Computed values

Formula; Space group; Method; Remark; Result
FePSe4; C2/m; HSE06; another spin order may be lower; magnetic moment 1.00 μB/formula unit
cubic CeIr5; No. 216; PBE; -; total magnetic moment per formula unit 0.00 μB